Computed values

formula	space group	experiment	theory	result
YFe4As2	Pnnm	-	r²SCAN	density 7.24 g/cm³; energy above competing phases 99 meV/atom; cohesive energy 4.53 eV/atom; states at Fermi level 0.37 per eV per atom
PtBr4 (platinum tetrabromide)	Fdd2	PtBr4 (Pbca): cohesive energy 2.43 eV per atom (heats of formation)	r2SCAN+rVV10	density 6.54 g/cm³; energy above competing phases 115 meV/atom; cohesive energy 2.61 eV/atom
B2 YZn	Pm-3m	-	r2SCAN+rVV10	density 5.72 g/cm³; energy above competing phases -22 meV/atom; cohesive energy 3.40 eV/atom; states at Fermi level 0.96 per eV per atom
Cu2BrCl	R-3m	-	r²SCAN	density 5.66 g/cm³; energy above competing phases 204 meV/atom; cohesive energy 2.89 eV/atom
K2NbCl4F2	C2/m	-	r2SCAN+rVV10	density 2.78 g/cm³; energy above competing phases -6 meV/atom; cohesive energy 4.17 eV/atom
CsLuSn2O6	P63/mcm	-	r²SCAN	density 5.39 g/cm³; energy above competing phases 74 meV/atom; cohesive energy 5.13 eV/atom
Rb2NiPdF6	Pmma	-	r2SCAN+U	density 5.09 g/cm³; energy above competing phases 5 meV/atom
CoMn2O6	P42/mnm	-	r2SCAN+U	density 5.42 g/cm³
Na5Ir2HF12	P1	-	r²SCAN	density 4.78 g/cm³; energy above competing phases 61 meV/atom; cohesive energy 3.92 eV/atom
LiPbInSe3	Cmcm	-	r2SCAN+rVV10	density 6.75 g/cm³; energy above competing phases 90 meV/atom; cohesive energy 3.40 eV/atom
LaAgZnAsP	P3m1	-	r²SCAN	density 6.35 g/cm³; energy above competing phases 18 meV/atom; cohesive energy 3.75 eV/atom
VNbCB	P3m1	-	GGA-PBEsol	density 6.731 g/cm³; mean distance to the nearest neighbour 1.969 Å; lattice constant a 3.227 Å; lattice constant c 4.560 Å; mean distance from the B site to its 7 nearest neighbours 2.153 Å
Ra2FeO4	C2/m	-	r²SCAN	density 7.36 g/cm³; energy above competing phases 41 meV/atom; cohesive energy 5.01 eV/atom
HoMgSiH	P4/nmm	-	r²SCAN	density 5.60 g/cm³; energy above competing phases 49 meV/atom; states at Fermi level 0.07 per eV per atom
MnInAlSe4	I-4	-	r2SCAN+rVV10	density 4.60 g/cm³; energy above competing phases 1 meV/atom; cohesive energy 3.82 eV/atom
GaVO4 (gallium vanadate)	Fd-3m	-	r²SCAN	density 4.44 g/cm³; energy above competing phases 133 meV/atom; cohesive energy 5.32 eV/atom
MgBCH	Pmn21	-	r²SCAN	density 2.12 g/cm³; energy above competing phases 16 meV/atom; cohesive energy 4.69 eV/atom
SrNi2Si4	I4/mmm	-	r²SCAN	density 4.06 g/cm³; cohesive energy 4.54 eV/atom; states at Fermi level 0.50 per eV per atom
Ba2HfMoO6	P4/mmm	-	r2SCAN+U	density 7.60 g/cm³
Tl2HgSnTe4	I-42m	-	r²SCAN	density 7.58 g/cm³; energy above competing phases -5 meV/atom; cohesive energy 2.42 eV/atom
Na3BiO3	R-3	-	GGA-PBE	density 3.78 g/cm³; energy above competing phases 77 meV/atom; cohesive energy 3.50 eV/atom
Ba2BiSb2	Immm	-	r²SCAN	density 6.47 g/cm³; energy above competing phases 6 meV/atom; cohesive energy 3.30 eV/atom; states at Fermi level 0.43 per eV per atom
Mg3ZnO4	Pm-3m	-	r²SCAN	density 4.46 g/cm³; energy above competing phases 22 meV/atom; cohesive energy 4.86 eV/atom
Ge5As4	C2/m	-	r²SCAN	density 4.04 g/cm³; cohesive energy 3.46 eV/atom
KBr3 (potassium tribromide)	Pnnm	-	r2SCAN+rVV10	density 3.20 g/cm³; energy above competing phases 35 meV/atom; cohesive energy 2.34 eV/atom
Cs2CoO3	Cmcm	-	r2SCAN+U	density 4.61 g/cm³; energy above competing phases 19 meV/atom
KPt2ScO6	C2/m	-	r²SCAN	density 5.93 g/cm³; cohesive energy 4.98 eV/atom
Bi2PoO2	I4/mmm	-	r2SCAN+rVV10	density 10.54 g/cm³; energy above competing phases 13 meV/atom; cohesive energy 3.59 eV/atom; states at Fermi level 0.07 per eV per atom
TiNbH6	Pm-3	-	r²SCAN	density 5.10 g/cm³; energy above competing phases 192 meV/atom; cohesive energy 3.26 eV/atom; states at Fermi level 0.25 per eV per atom
NaEr(SO4)2	P21/m	NaEr(SO4)2 (phase not stated): density 4.16 g/cm³ (X-ray density)	r2SCAN0	density 4.29 g/cm³; energy above competing phases -18 meV/atom
Rb2HgNiCl6	Fm-3m	-	r2SCAN+rVV10	density 4.22 g/cm³; cohesive energy 3.04 eV/atom
YBi2O4I	P4/mmm	-	r2SCAN+rVV10	density 7.97 g/cm³; energy above competing phases -68 meV/atom; cohesive energy 4.94 eV/atom